Calculated properties

Q: What does DFT-HSE06 give for LaRh$_3$Te$_6$ in Cmc2$_1$ (no spin)?
A: The calculated band gap is 0.77 eV.

Task: estimate the DFT-r2SCAN result for CoFeSi in P-62m.
Answer: resistivity times mean free path along worst axis 36.2 ×10⁻¹⁶ Ω m² and spin polarisation of current 70 %

Q: What does r²SCAN+rVV10 with HSE06 band edges give for Ba$_2$TiSi$_2$O$_8$ (100) [P4bm]/AlAsO$_4$ (0001) [P3$_1$21]?
A: The valence offset (film less substrate) is 0.21 eV and the conduction offset (film less substrate) is -0.16 eV.

Task: estimate the DFT-PBEsol result for ZrPtPdIn in F-43m.
Answer: lowest optical phonon at the zone centre (negative if imaginary) 66.28 cm⁻¹

Task: estimate the DFT-r2SCAN result for In$_5$Sr$_2$Zn$_3$ in P-4m2.
Answer: states at the Fermi level per eV per atom of its element (Sr 4d) 0.39, states at the Fermi level per eV per atom of its element (Zn 3d) 0.008, states at the Fermi level per eV per atom of its element (In 5s) 0.043 and states at the Fermi level per eV per atom of its element (In 5p) 0.28

Q: What does DFT (LDA) give for Co5Cu2 in R-3m?
A: The net magnetic moment is 1.10 μB/atom.

Q: What does DFT-r2SCAN give for Zr5MnFe4 in P4/mmm?
A: The resistivity times mean free path along worst axis is 32.8 ×10⁻¹⁶ Ω m².

Task: estimate the PET-OMAD-S (machine-learned potential) result for W substituting for Ir (site 1 of 2) in TaIr in Pmma (1 in 12).
Answer: substitution energy 1.84 eV

Q: What does r²SCAN+rVV10 give for Bi$_2$Sr$_2$Te$_5$ in P-3m1 (at 600 K)?
A: The frequency below which heat is carried in 100 nm grains (50%) is 36 cm-1 and the frequency below which heat is carried in 100 nm grains (90%) is 89 cm-1.

Task: estimate the the Bethe-Salpeter equation (on r²SCAN's bands) result for NaGeTaO5 in C2/c.
Answer: binding energy of the lowest singlet exciton by the Bethe-Salpeter equation 0.851 eV, height of the first bright exciton above the lowest singlet 214 meV, separation of the lowest singlet from the first that isn't dark 214 meV, total oscillator strength of the first bright exciton 1.26 per nm³, best-polarised oscillator strength of the first bright exciton 3.8 per nm³ and height of the lowest singlet exciton above the lowest triplet 213.2 meV

Task: estimate the SevenNet-0 (machine-learned potential) result for Ir3CuZn4 in Cmcm.
Answer: transverse speed of sound in a polycrystal 1.613 km/s and elastic Debye temperature 226.4 K

Q: What does vdW-DF-cx give for LaO$_8$Ta$_2$Y in P2?
A: The volume is 12.9 Å³/atom.

Task: estimate the DFT-r2SCAN result for Ge$_6$Ir$_7$Mg$_4$ in Im-3m.
Answer: mean Bader charge (Mg) 1.67 e, mean Bader charge (Ir) -1.03 e and mean Bader charge (Ge) 0.08 e

Q: What does BEEF-vdW give for BeBrCl$_3$Cu$_2$ in Cm?
A: The hole mass (harmonic mean over directions) is 2.355 m_e and the energy of mixing from BeCu2Cl4 and BeCu2Br4 in the I-42m structure is 2.148 meV/atom.

Q: What does DFT-r2SCAN give for Ga$_5$Mg$_2$ in I4/mmm?
A: The interband ε2 (0.5 eV) is 44, the interband ε2 (0.75 eV) is 36, the interband ε2 (1 eV) is 56, the interband ε2 (1.25 eV) is 48, the interband ε2 (1.5 eV) is 35 and the interband ε2 (2 eV) is 49.

Task: estimate the HSE06 + SOC result for hole transport in B$_6$H$_6$K$_2$ in Fm-3m (remark: The holes are so heavy that they may hop rather than move in bands, which the calculation assumes).
Answer: Seebeck coefficient at 900 K (doping 1e+18 per cm³) 884 μV/K, Seebeck coefficient at 900 K (doping 1e+19 per cm³) 685 μV/K, Seebeck coefficient at 900 K (doping 1e+20 per cm³) 486 μV/K and Seebeck coefficient at 900 K (doping 1e+21 per cm³) 287 μV/K

Task: estimate the PBEsol+D3(BJ) result for InLiTe$_2$ in P3m1.
Answer: mean electron effective mass 0.35 m_e

Task: estimate the HSE06 + SOC result for electron carriers in K$_2$O$_6$Si$_2$Zn in C222$_1$.
Answer: highest power factor over relaxation time (300 K) 2.8 ×10¹⁰ W/(m K² s), highest power factor over relaxation time (600 K) 7.8 ×10¹⁰ W/(m K² s) and highest power factor over relaxation time (900 K) 15 ×10¹⁰ W/(m K² s)

Q: What does DFT-r2SCAN give for HoLi$_3$Sb$_2$ in P-3m1?
A: The elastic constant (C11) is 105 GPa, the elastic constant (C12) is 20.0 GPa, the elastic constant (C13) is 20.6 GPa, the elastic constant (C33) is 94.5 GPa, the elastic constant (C44) is 38.3 GPa and the elastic constant (C14) is -16.3 GPa.

Task: estimate the r²SCAN+D4 result for a (010)-oriented Cd$_2$Hg$_3$STe$_4$ surface in Cm (6.8 Å film).
Answer: surface electron affinity 4.02 eV

Q: What does r²SCAN+rVV10 give for K$_2$Cu(C$_2$O$_4$)$_2$·4H$_2$O in P2$_1$/c?
A: The gap slope with pressure is 7.5 meV/GPa, the calculated gap slope with log volume is -0.18 eV, the calculated least direct gap slope with log volume is 0.71 eV and the hydrostatic bulk modulus is 23.7 GPa.

Q: What does r²SCAN + SOC give for electron carriers in As$_3$Be$_2$Ge$_2$P in C2 (remark: The undoped crystal's own electrons and holes change the coefficient by 10 μV/K or more up to 10¹⁸ per cm³ at 900 K, and the second set's often at heavier doping and lower temperature too. Those values hang on the gap, and on giving electrons and holes the same relaxation time. r2SCAN usually makes a gap too narrow. HSE06 gives these bands a gap of 1.24 eV)?
A: The highest power factor over relaxation time (with a coefficient of at least 100 microvolt per K, 300 K) is 5.0 ×10¹⁰ W/(m K² s) and the highest power factor over relaxation time (with a coefficient of at least 100 microvolt per K, 600 K) is 19 ×10¹⁰ W/(m K² s).

Q: What does DFT-r2SCAN give for Mg$_6$SSe$_2$Te$_3$ in C2/m?
A: The elastic Debye temperature is 337.8 K.

Task: estimate the r²SCAN+rVV10 result for HfTaTe$_4$ in C2/m.
Answer: states at the Fermi level per eV per atom of its element (Hf 5d) 0.56, states at the Fermi level per eV per atom of its element (Ta 5d) 1.20, states at the Fermi level per eV per atom of its element (Te 5s) 0.009 and states at the Fermi level per eV per atom of its element (Te 5p) 0.20